DFT results

LaMgZn$_2$Al (space group I$\bar{4}$m2) by r2SCAN → elastic modulus c$_{11}$ 130 GPa, elastic modulus c$_{12}$ 24.8 GPa, elastic modulus c$_{13}$ 45.3 GPa, elastic modulus c$_{33}$ 107 GPa, elastic modulus c$_{44}$ 53.1 GPa, elastic modulus c$_{66}$ 43.7 GPa
Cs$_2$WSe$_4$ (space group Pnma) by r²SCAN and r²SCAN+rVV10 → static ε$_r$ 6.8